Calculated properties

formula  theory  minimum distance across the interface d_min [Å]  interface dipole (ID) [eV]
tetragonal TiAlN₂(001) [rock salt (100)] on top of rock-salt MgO(100)  r²SCAN+rVV10  2.06  2.36
P-3m1 Co2AlSi2(01-11) on R-3m GeSb2Te4(0001)  r²SCAN+rVV10  2.51  0.21
fcc Au(111) on top of monoclinic ZnWO₄(010)  r²SCAN+rVV10  2.76  0.0801
rhombohedral Ni₃S₂(213̄1) on top of rhombohedral RbDyS₂(101̄4)  r²SCAN+rVV10  2.39  1.22